DFT results

r2SCAN predicts that BiCaO3 [R3, rhombohedral] (remark: signs depend on the cell's orientation) has an electronic contribution to the electro-optic coefficient r22 of -2.43 pm/V, an electronic contribution to the electro-optic coefficient r11 of -0.81 pm/V, an electronic contribution to the electro-optic coefficient r33 of 1.38 pm/V, an electronic contribution to the electro-optic coefficient r13 of -1.23 pm/V, an electronic contribution to the electro-optic coefficient r51 of -1.22 pm/V and an electronic contribution to the electro-optic coefficient r41 of 0.00 pm/V. r2SCAN gives PdSrBaO3 [Imm2, orthorhombic] (remark: signs depend on the cell's orientation) an electronic contribution to the electro-optic coefficient r23 of 1.49 pm/V, an electronic contribution to the electro-optic coefficient r33 of 0.17 pm/V, an electronic contribution to the electro-optic coefficient r42 of 1.76 pm/V, an electronic contribution to the electro-optic coefficient r51 of -0.33 pm/V and an electronic contribution to the electro-optic coefficient r13 of -0.40 pm/V. r2SCAN and r2SCAN+rVV10 gives ZnInGaSe3S [P1] (remark: signs depend on the cell's orientation) an electronic contribution to the electro-optic coefficient r41 of -2.80 pm/V, an electronic contribution to the electro-optic coefficient r52 of -2.80 pm/V, an electronic contribution to the electro-optic coefficient r63 of -2.83 pm/V, an electronic contribution to the electro-optic coefficient r53 of 0.21 pm/V, an electronic contribution to the electro-optic coefficient r11 of 0.16 pm/V and an electronic contribution to the electro-optic coefficient r21 of -0.22 pm/V. r2SCAN predicts that NaNd3GeS7 [P63] (remark: signs depend on the cell's orientation) has an electronic contribution to the electro-optic coefficient r33 of 0.11 pm/V, an electronic contribution to the electro-optic coefficient r13 of -0.32 pm/V, an electronic contribution to the electro-optic coefficient r51 of -0.31 pm/V and an electronic contribution to the electro-optic coefficient r41 of 0.00 pm/V. r2SCAN and r2SCAN+rVV10 gives PS3F [Pc, monoclinic] (remark: signs depend on the cell's orientation) an electronic contribution to the electro-optic coefficient r11 of -9.12 pm/V, an electronic contribution to the electro-optic coefficient r21 of 0.83 pm/V, an electronic contribution to the electro-optic coefficient r42 of -0.44 pm/V, an electronic contribution to the electro-optic coefficient r33 of -0.71 pm/V, an electronic contribution to the electro-optic coefficient r51 of -0.32 pm/V and an electronic contribution to the electro-optic coefficient r62 of 0.78 pm/V. r2SCAN predicts that Ba3Pb2B3O9Cl [C2221, orthorhombic] (remark: signs depend on the cell's orientation) has an electronic contribution to the electro-optic coefficient r52 of -0.30 pm/V, an electronic contribution to the electro-optic coefficient r41 of -0.30 pm/V and an electronic contribution to the electro-optic coefficient r63 of -0.30 pm/V. r2SCAN predicts that Cd2MgO3 [Cmc21, orthorhombic] (remark: signs depend on the cell's orientation) has an electronic contribution to the electro-optic coefficient r33 of 5.25 pm/V, an electronic contribution to the electro-optic coefficient r13 of -1.42 pm/V, an electronic contribution to the electro-optic coefficient r51 of -1.39 pm/V, an electronic contribution to the electro-optic coefficient r23 of -0.95 pm/V and an electronic contribution to the electro-optic coefficient r42 of -0.94 pm/V. r2SCAN and r2SCAN+rVV10 gives gallium(III) telluride (Ga2Te3) [I41md, tetragonal] (remark: signs depend on the cell's orientation) an electronic contribution to the electro-optic coefficient r33 of -0.90 pm/V, an electronic contribution to the electro-optic coefficient r13 of 0.55 pm/V and an electronic contribution to the electro-optic coefficient r51 of 0.60 pm/V. r2SCAN and r2SCAN+rVV10 gives GeB2F8 [C2, monoclinic] (remark: signs depend on the cell's orientation) an electronic contribution to the electro-optic coefficient r61 of -0.10 pm/V, an electronic contribution to the electro-optic coefficient r41 of -0.44 pm/V, an electronic contribution to the electro-optic coefficient r43 of 0.24 pm/V, an electronic contribution to the electro-optic coefficient r63 of -0.43 pm/V, an electronic contribution to the electro-optic coefficient r32 of 0.22 pm/V and an electronic contribution to the electro-optic coefficient r22 of -0.32 pm/V. r2SCAN and r2SCAN+rVV10 gives β-Hg3K2Ge2S8 (remark: signs depend on the cell's orientation) an electronic contribution to the electro-optic coefficient r61 of 2.08 pm/V, an electronic contribution to the electro-optic coefficient r12 of 1.68 pm/V, an electronic contribution to the electro-optic coefficient r43 of -1.34 pm/V, an electronic contribution to the electro-optic coefficient r63 of 0.60 pm/V, an electronic contribution to the electro-optic coefficient r41 of 0.41 pm/V and an electronic contribution to the electro-optic coefficient r52 of 0.40 pm/V. r2SCAN predicts that silver thiophosphate (Ag3PS4) [P-43n, cubic] (remark: signs depend on the cell's orientation) has an electronic contribution to the electro-optic coefficient r41 of -1.42 pm/V. r2SCAN and r2SCAN+rVV10 predicts that InCuSiTe4 [I-4, tetragonal] (remark: signs depend on the cell's orientation) has an electronic contribution to the electro-optic coefficient r41 of -3.91 pm/V, an electronic contribution to the electro-optic coefficient r63 of -3.92 pm/V, an electronic contribution to the electro-optic coefficient r51 of -2.53 pm/V and an electronic contribution to the electro-optic coefficient r13 of -2.53 pm/V. r2SCAN gives Ca2Ga2SiO8H2 [I-42m, tetragonal] (remark: signs depend on the cell's orientation) an electronic contribution to the electro-optic coefficient r63 of 0.39 pm/V and an electronic contribution to the electro-optic coefficient r41 of 0.39 pm/V. r2SCAN gives Ag4SO4Te [P213, cubic] (remark: signs depend on the cell's orientation) an electronic contribution to the electro-optic coefficient r41 of 1.55 pm/V. r2SCAN predicts that LiGe2N3 [Cmc21, orthorhombic] (remark: signs depend on the cell's orientation) has an electronic contribution to the electro-optic coefficient r13 of -0.77 pm/V, an electronic contribution to the electro-optic coefficient r23 of -0.32 pm/V, an electronic contribution to the electro-optic coefficient r51 of -0.78 pm/V, an electronic contribution to the electro-optic coefficient r33 of 0.75 pm/V and an electronic contribution to the electro-optic coefficient r42 of -0.31 pm/V. r2SCAN and r2SCAN+rVV10 gives ordered In0.5Ga0.5PS4 [P222, orthorhombic] (remark: signs depend on the cell's orientation) an electronic contribution to the electro-optic coefficient r41 of -0.73 pm/V, an electronic contribution to the electro-optic coefficient r52 of -0.72 pm/V and an electronic contribution to the electro-optic coefficient r63 of -0.64 pm/V. r2SCAN and r2SCAN+rVV10 gives MgSrBaSb2 [Cmc21, orthorhombic] (remark: signs depend on the cell's orientation) an electronic contribution to the electro-optic coefficient r33 of 0.64 pm/V, an electronic contribution to the electro-optic coefficient r23 of -0.38 pm/V, an electronic contribution to the electro-optic coefficient r42 of -0.38 pm/V, an electronic contribution to the electro-optic coefficient r13 of 0.38 pm/V and an electronic contribution to the electro-optic coefficient r51 of 0.40 pm/V. r2SCAN predicts that PdF4 [Fdd2] (remark: signs depend on the cell's orientation) has an electronic contribution to the electro-optic coefficient r51 of 6.84 pm/V, an electronic contribution to the electro-optic coefficient r13 of 5.02 pm/V, an electronic contribution to the electro-optic coefficient r42 of 5.07 pm/V, an electronic contribution to the electro-optic coefficient r23 of 3.69 pm/V and an electronic contribution to the electro-optic coefficient r33 of -0.33 pm/V. r2SCAN predicts that LiSr3Be3B3O9F4 [R3m, rhombohedral] (remark: signs depend on the cell's orientation) has an electronic contribution to the electro-optic coefficient r33 of -0.33 pm/V, an electronic contribution to the electro-optic coefficient r22 of -0.69 pm/V, an electronic contribution to the electro-optic coefficient r13 of 0.02 pm/V and an electronic contribution to the electro-optic coefficient r51 of 0.02 pm/V. r2SCAN gives BiGa2AlB4O12 [C2, monoclinic] (remark: signs depend on the cell's orientation) an electronic contribution to the electro-optic coefficient r22 of -0.99 pm/V, an electronic contribution to the electro-optic coefficient r61 of 0.57 pm/V, an electronic contribution to the electro-optic coefficient r12 of 0.58 pm/V, an electronic contribution to the electro-optic coefficient r43 of 0.48 pm/V, an electronic contribution to the electro-optic coefficient r41 of -0.48 pm/V and an electronic contribution to the electro-optic coefficient r52 of -0.48 pm/V. r2SCAN predicts that lithium beryllium silicate (Li2BeSiO4) [Pc, monoclinic] (remark: signs depend on the cell's orientation) has an electronic contribution to the electro-optic coefficient r11 of 0.27 pm/V, an electronic contribution to the electro-optic coefficient r31 of 0.00 pm/V, an electronic contribution to the electro-optic coefficient r21 of 0.01 pm/V, an electronic contribution to the electro-optic coefficient r53 of 0.00 pm/V, an electronic contribution to the electro-optic coefficient r62 of 0.01 pm/V and an electronic contribution to the electro-optic coefficient r51 of -0.08 pm/V. r2SCAN and r2SCAN+rVV10 gives KAl2(PO4)2F·4H2O [Pba2] (remark: signs depend on the cell's orientation) an electronic contribution to the electro-optic coefficient r42 of -0.37 pm/V, an electronic contribution to the electro-optic coefficient r51 of -0.28 pm/V, an electronic contribution to the electro-optic coefficient r13 of -0.27 pm/V, an electronic contribution to the electro-optic coefficient r23 of -0.37 pm/V and an electronic contribution to the electro-optic coefficient r33 of 0.08 pm/V. r2SCAN and r2SCAN+rVV10 predicts that W3Se4S2 [P-6m2, hexagonal] (remark: signs depend on the cell's orientation) has an electronic contribution to the electro-optic coefficient r22 of 0.12 pm/V. r2SCAN gives ordered Sr0.5Ca0.5CrO4 [I-4m2, tetragonal] (remark: signs depend on the cell's orientation) an electronic contribution to the electro-optic coefficient r13 of 0.20 pm/V and an electronic contribution to the electro-optic coefficient r51 of 0.18 pm/V. r2SCAN gives GaBaF5 [P212121, orthorhombic] (remark: signs depend on the cell's orientation) an electronic contribution to the electro-optic coefficient r52 of -0.08 pm/V, an electronic contribution to the electro-optic coefficient r41 of -0.07 pm/V and an electronic contribution to the electro-optic coefficient r63 of -0.08 pm/V. r2SCAN gives ordered In0.5Al0.5P [I-42d, tetragonal] (remark: signs depend on the cell's orientation) an electronic contribution to the electro-optic coefficient r63 of -2.00 pm/V and an electronic contribution to the electro-optic coefficient r41 of -2.06 pm/V.